DFT results

α-NaFeO2-type HfN2Sr, (10-14) surface, top layer N, then SrHf; r2SCAN meta-GGA; surface energy γ: 0.82 J m-2
Mn3Co (Cmcm), (001) surface; r2SCAN meta-GGA; surface energy γ: 1.98 J m-2